Computed values

chalcopyrite CuGaS2 (I-42d), (102) surface, ending in CuGaS2 over CuGaS2, from the bulk band edges by DFT-r2SCAN -> surface electron affinity 4.1 eV
CH₄CsN₃ (Pnma) by r2SCAN+rVV10 -> me* 1.30 m0
InGaAsP (I212121) by DFT-HSE06 -> average volume per atom 24 Å3/atom
Zr₂Mg (Cmcm) by DFT-r2SCAN -> total magnetic moment per atom 0.0 μB per atom
V₃C (Pnma) by DFT-r2SCAN -> ε2 at 0.5 eV excluding the intraband (Drude) term 80, ε2 at 0.75 eV excluding the intraband (Drude) term 49, ε2 at 1 eV excluding the intraband (Drude) term 46, ε2 at 1.25 eV excluding the intraband (Drude) term 41, ε2 at 1.5 eV excluding the intraband (Drude) term 35, ε2 at 2 eV excluding the intraband (Drude) term 28
amorphous InGaZnO4, W on Ga's site, mean over sites by DFT-HSE06 (remark: this method failed its lab check; a learned potential made the glass; only 1 of 6 sites gave a value) -> effective U for charge state +1 0.68 eV, effective U for charge state 0 0.63 eV
SrAu2Si2 (I4/mmm) by DFT-r2SCAN -> ε2 at 0.5 eV excluding the intraband (Drude) term 14, ε2 at 0.75 eV excluding the intraband (Drude) term 23, ε2 at 1 eV excluding the intraband (Drude) term 19, ε2 at 1.25 eV excluding the intraband (Drude) term 12, ε2 at 1.5 eV excluding the intraband (Drude) term 11, ε2 at 2 eV excluding the intraband (Drude) term 11
HfCu₂Te₃ (C2/m) by HSE06+SOC -> intrinsic Seebeck coefficient along the direction of highest electrical conductivity at 300 K 192 μV/K, intrinsic Seebeck coefficient along the direction of highest electrical conductivity at 600 K 43 μV/K, thermopower S at 300 K (undoped, direction of second-highest electrical conductivity) 474 μV/K, thermopower S at 600 K (undoped, direction of second-highest electrical conductivity) 128 μV/K, thermopower S at 900 K (undoped, direction of second-highest electrical conductivity) 66 μV/K
Ag₂BaGe₃ (P6/mmm) by r2SCAN+D3(BJ)-ATM (remark: doubtful) -> density of electronic states g(E) within roughly 0.2 eV on either side of the Fermi level 0.422 states/eV per atom
Cs4MnAs2S8 (P-1) by DFT-HSE06 -> theoretical band gap 2.9 eV
SnLa (Cmmm) by DFT-r2SCAN -> optical absorption per unit volume of a small spherical particle in water between 400 and 700 nm 14 μm²/μm³, optical absorption per unit volume of a small spherical particle in water between 700 and 1350 nm 4.2 μm²/μm³
InAg₅F₈ (C2/m) by DFT-PBEsol (remark: without LO-TO splitting) -> highest optical phonon frequency at Γ 447 1/cm
Zn₂CuBaF₈ (P-1) by DFT-r2SCAN -> energy above the hull (EAH) 102 meV per atom, cohesive energy (E_coh) 4.05 eV/atom, theoretical density 4.60 g/cm³
WBa₂S₅ (I4mm), negative charge carriers (e⁻) by r2SCAN+SOC (remark: The undoped crystal's own electrons and holes change the coefficient by 10 μV/K or more up to 10¹⁸ per cm³ at 600 K and up to 10¹⁹ at 900 K, and the second set's often at heavier doping and lower temperature too. Those values hang on the gap, and on giving electrons and holes the same relaxation time. r2SCAN usually makes a gap too narrow. HSE06 gives these bands a gap of 1.20 eV) -> S at carrier concentration 1e+18 cm⁻³ and T = 900 K -91 μV/K, S at carrier concentration 1e+19 cm⁻³ and T = 900 K -391 μV/K, S at carrier concentration 1e+20 cm⁻³ and T = 900 K -261 μV/K, S at carrier concentration 1e+21 cm⁻³ and T = 900 K -100 μV/K
amorphous Nb2O5, Ge on Nb's site, mean over sites by DFT-HSE06 (remark: this method failed its lab check; a learned potential made the glass; the carrier often lies away from the defect) -> (-1/-2) CTL above the VBM 3.95 eV, (-1/-2) CTL below the CBM 0.37 eV, (-2/-3) CTL above the VBM 3.80 eV, (-2/-3) CTL below the CBM 0.51 eV
Fm-3m Ag(111) on P6/mmm LaGa2(0001) by r2SCAN+rVV10 -> work of separation per unit area 2.08 J m⁻², minimum atom–atom distance between film and substrate 2.58 Å, contact potential difference (CPD) 0.19 eV
GeSiON₂ (P2₁) by DFT-r2SCAN -> vibrational free energy at 50 K 100 meV per atom, vibrational free energy at 100 K 99 meV per atom, vibrational free energy at 200 K 94 meV per atom, vibrational free energy at 298 K 83 meV per atom, vibrational free energy at 600 K 21 meV per atom, vibrational free energy at 1000 K -112 meV per atom
MgEuGe (Pnma) by DFT-r2SCAN -> free-carrier plasma frequency 1.19 eV, Fermi velocity vF (rms) 1.84 ×10⁵ m/s, ρλ 68.5 ×10⁻¹⁶ Ω m², minimum plasma frequency 1.02 eV, ħω_p (max) 1.46 eV, ρ0λ along the best axis 46.3 ×10⁻¹⁶ Ω m²
FeNiMg₃₀O₃₂ (P4/mmm) by r2SCAN+U -> bulk modulus 168 GPa
PuCdBa₂O₆ (P2₁/c) by r2SCAN+U -> barium electric field gradient (Vzz) -5.48 ×10²¹ V/m², Ba-site field-gradient asymmetry parameter 0.19, magnitude of the Ba quadrupole coupling constant 31.3 MHz, highest-frequency Ba NQR line 15.7 MHz, cadmium electric field gradient (Vzz) -0.82 ×10²¹ V/m², Cd-site field-gradient asymmetry parameter 0.70
BaCu3InS4 (Ama2), holes by HSE06+SOC -> S at carrier concentration 1e+18 cm⁻³ and T = 900 K 729 μV/K, S at carrier concentration 1e+19 cm⁻³ and T = 900 K 531 μV/K, S at carrier concentration 1e+20 cm⁻³ and T = 900 K 333 μV/K, S at carrier concentration 1e+21 cm⁻³ and T = 900 K 140 μV/K
ZnRh₅Mo₄(101) (P4/mmm), 10.8 Å thick film by DFT-r2SCAN -> γ_surf 2.8 J m⁻²
Sc₆Ge₂SiSe₃ (C2/m) by DFT-r2SCAN -> n(Si 3p) per atom summed over filled states 3.4, EF-referenced center of mass of the occupied Si 3p partial DOS -1.67 eV, n(Se 4p) per atom summed over filled states 4.8, EF-referenced center of mass of the occupied Se 4p partial DOS -4.19 eV
PtBa₄SBr₂ (P2/m) by r2SCAN+rVV10 -> n(Ba 5p) per atom summed over filled states 6.0, EF-referenced center of mass of the occupied Ba 5p partial DOS -14.59 eV, n(Pt 5d) per atom summed over filled states 9.5, EF-referenced center of mass of the occupied Pt 5d partial DOS -3.15 eV, n(S 3p) per atom summed over filled states 5.4, EF-referenced center of mass of the occupied S 3p partial DOS -3.95 eV
NbF4 (I4/mmm) by DFT-HSE06 -> theoretical minimum direct band gap 2.65 eV
RhLaGe₂ (Cmcm) by DFT-r2SCAN -> ε2 at 0.5 eV excluding the intraband (Drude) term 38, ε2 at 0.75 eV excluding the intraband (Drude) term 28, ε2 at 1 eV excluding the intraband (Drude) term 19, ε2 at 1.25 eV excluding the intraband (Drude) term 18, ε2 at 1.5 eV excluding the intraband (Drude) term 17, ε2 at 2 eV excluding the intraband (Drude) term 14
BaRuB₂O₆ (R-3) by DFT-r2SCAN -> barium electric field gradient (Vzz) -4.67 ×10²¹ V/m², Ba-site field-gradient asymmetry parameter 0.00, magnitude of the Ba quadrupole coupling constant 26.6 MHz, highest-frequency Ba NQR line 13.3 MHz, ruthenium electric field gradient (Vzz) -21.0 ×10²¹ V/m², Ru-site field-gradient asymmetry parameter 0.00
Dy3FeGaSe7 (P63) by DFT-r2SCAN -> formation energy from the elements -1.6 eV/atom
Mn2Pd5Pt2 (P-1) by DFT-r2SCAN -> ρ × λ (worst axis) 17.7 ×10⁻¹⁶ Ω m²
BaMg6Zn4 (P-6m2) by DFT-r2SCAN -> average volume per atom 22 Å3/atom
Hf₂GeN (P6₃/mmc), under biaxial strain of +1.2% in the (0001) plane by r2SCAN-L (remark: doubtful) -> strain-induced change in total energy 1.907 meV per atom
Al₈NiSc₂ (P4/mmm) by DFT-PBEsol -> lowest Γ-point phonon frequency excluding acoustic modes (imaginary reported as negative) 129.8 1/cm, basal-plane resistivity due to electron-phonon scattering at 300 K 7.743 uOhm cm, phonon-limited resistivity along the c axis at 300 K 23.61 uOhm cm, e-ph coupling constant 0.209, mean free path of electrons at 300 K 15.63 nm